Simulation summary

r2SCAN gives intermetallic Pd9CuSn2 in P4/mmm a K0 of 169 GPa.

r2SCAN + SOC predicts that ε-TaN in P-62m (remark: The undoped crystal's own electrons and holes change the coefficient by 10 μV/K or more up to 10²⁰ per cm³ at 300 K, up to 10²¹ at 600 K and up to 10²¹ at 900 K, and the second set's often at heavier doping and lower temperature too. Those values, of which some even have their sign reversed, hang on the overlap, and on giving electrons and holes the same relaxation time. r2SCAN can close a real gap. HSE06 gives these bands no gap) has a 300 K thermoelectric power (TEP) without doping of -1 μV K⁻¹, a 600 K thermoelectric power (TEP) without doping of -2 μV K⁻¹ and a 900 K thermoelectric power (TEP) without doping of -3 μV K⁻¹.

HSE06 + SOC gives conduction electrons in barium arsenide (BaAs2) in Pc a 300 K Seebeck coefficient when doped to 1e+18 carriers per cubic centimeter of -451 μV K⁻¹, a 300 K Seebeck coefficient when doped to 1e+19 carriers per cubic centimeter of -257 μV K⁻¹, a 300 K Seebeck coefficient when doped to 1e+20 carriers per cubic centimeter of -93 μV K⁻¹ and a 300 K Seebeck coefficient when doped to 1e+21 carriers per cubic centimeter of -53 μV K⁻¹.

r2SCAN predicts that the 119Sn Mössbauer spectrum of Ba2Ir2In3Sn in Cm has a Sn isomer shift relative to CaSnO3 or SnO2 of 1.84 mm/s, a Sn Mössbauer ΔEQ of -0.91 mm/s, an EFG Vzz (Sn) of 10.7 ×10²¹ V/m² and an EFG asymmetry parameter η at the Sn site of 0.38.

LDA gives Li5 P1 Se1 in P4/mmm (lattice fixed to that of Li5PS) a directionally averaged hole effective mass (harmonic mean) of 0.431 m0.

r2SCAN+rVV10 gives Cl4 F2 Pt1 Rb2 in I4/mmm an average Rb Bader charge of 0.88 e, an average Pt Bader charge of 1.38 e, an average Cl Bader charge of -0.47 e and an average F Bader charge of -0.64 e.

r2SCAN+DMFT at 600 K with J = 0.88 eV and a fixed double counting predicts that orthorhombic MnCoSi in Pnma (j: 0.88, double counting: fixed, bands: r2scan, kelvin: 600) has a magnetic-ion share of the DMFT DOS at the gap edge where that share is smaller (0 if gapless or if a wide band sets the gap) of 0.00 %.

rVV10 predicts that a sheet of Na2ZrCl6 in R-3 (4 layers) has an energy of cleavage of 0.21 J m⁻².

RPA predicts that B20 PtAl in P213 (single point on the r2SCAN geometry) has a cohesive energy of 5.50 eV atom⁻¹.

r2SCAN predicts that a (100)-oriented surface of intermetallic Y2RhGa3 in Cm (Y termination above RhGa) has a work function of 3.25 eV.

r2SCAN+rVV10 gives a-ZrO2-Nb2O5-La2O3 (molar ratio 66.7:20:13.3) (remark: a learned potential made the glass) a high-frequency relative permittivity (ε∞) of 4.72 and an ε_static of 25.0.

r2SCAN predicts that CaLaPd4 in F-43m has an average Ca Bader charge of 1.35 e, an average La Bader charge of 1.44 e and an average Pd Bader charge of -0.70 e.

r2SCAN+U gives spinel ZnFeCrO4 in Imma a shear modulus of 76.6 GPa, a modulus of elasticity of 203 GPa, a Poisson ratio (ν) of 0.32, a ρ_calc of 5.34 g/cm³, an inverse volume compressibility of 191 GPa and a universal anisotropy factor AU of 0.31.

r2SCAN predicts that intermetallic MnCu14Zn in Amm2 has a formation energy from the elements of 0.00 eV atom⁻¹.

HSE06 + SOC predicts that Sr2Bi in I4/mmm has a thermopower of the undoped material at 300 K assuming DOS-proportional scattering of -85 μV K⁻¹, a thermopower of the undoped material at 600 K assuming DOS-proportional scattering of -86 μV K⁻¹ and a thermopower of the undoped material at 900 K assuming DOS-proportional scattering of -76 μV K⁻¹.

LDA predicts that S5 Se1 Sn2 Zr1 in P3m1 (biaxially strained by +1.6% in the (0001) plane, cell otherwise fixed) has an E_strain of 5.844 meV atom⁻¹ and an average in-plane stress (σxx + σyy)/2 (tensile > 0) of 2.589 GPa.

r2SCAN+U predicts that barium tin molybdenum oxide (Ba3Sn2MoO9) in C2/m has an EFG Vzz (Sn) of -1.82 ×10²¹ V/m², an EFG asymmetry parameter η at the Sn site of 0.07, an EFG Vzz (Mo) of -10.7 ×10²¹ V/m², an EFG asymmetry parameter η at the Mo site of 0.09, a Mo quadrupolar coupling constant CQ (absolute value) of 5.70 MHz and a highest zero-field quadrupole resonance frequency of the Mo nuclei of 1.71 MHz.

r2SCAN predicts that manganese scandium indium sulfide (MnScInS4) in Imma (T = 300 K) has an intragrain lattice thermal conductivity along a for a grain size of 100 nm of 2.4 W/(m K), a b-axis κph within one 100 nm crystallite of 3.0 W/(m K) and a grain-interior phonon thermal conductivity parallel to c at 100 nm grain size of 2.4 W/(m K).

r2SCAN+rVV10 gives tetragonal HfH2(101)/orthorhombic LaInO3(110) (remark: this method failed a lab check: work of separation) a work of interfacial separation of 2.12 J m⁻².

r2SCAN predicts that rhodium iridium boride (RhIr2B2) in P21/m has an average Rh Bader charge of -0.03 e, an average Ir Bader charge of -0.26 e and an average B Bader charge of 0.28 e.

r2SCAN shifted to the HSE06 gap + SOC gives rubidium potassium platinum carbide (RbKPtC2) in P3m1 a n(E ⊥ c) at 589 nm of 2.06 and a refractive index for 589 nm light polarised parallel to the c-axis of 4.62.

BLYP predicts that a (100)-oriented surface of intermetallic Ni7In3 in C2/m (film 19.5 angstroms in thickness) has a computed electronic band gap of 0.00 eV.

r2SCAN predicts that Ba2SnSb2 in Immm has a formation energy from the elements of -0.94 eV atom⁻¹.

r2SCAN+U+rVV10 predicts that cadmium manganese bromide (Cd3MnBr8) in R-3m has a hole effective mass in the ab plane of 2.0 m0 and a hole effective mass along c of 1.8 m0.